DFT results

Task: estimate the r2SCAN+rVV10 result for AlInN2(010) [wurtzite (10-10)] covered by monoclinic Ga2O3(100).
Answer: ideal work of separation 1.59 J/m², shortest distance across the interface 1.96 angstrom and interface dipole barrier 0.310 eV

Q: What does r2SCAN+rVV10 give for Ba2ZrSeS3 (Immm, #71)?
A: The average electron effective mass is 0.27 mₑ.

Q: What does rSCAN give for neutral tantalum on the ruthenium site in intermetallic TaMn4Ru (F-43m, #216) (24 atoms/cell) (remark: doubtful: the average over energy may be far from the value at the Fermi level itself, and can even change the other way)?
A: The DOS within ~0.4 eV of EF is 1.149 states/eV per atom.

Q: What does GFN1-xTB (tight binding) give for wurtzite SiGe (at 4 GPa)?
A: The lowest zone-centre optic mode frequency (negative when imaginary) is 54.47 cm⁻¹.